Q: What does r²SCAN give for Sc2BiS [R-3m]?
A: The shear modulus is 48 GPa and the Young's modulus is 120 GPa.

Q: What does r2SCAN+rVV10 give for K3GaSe3 [P21/c]?
A: The electron effective mass is 0.31 m_e.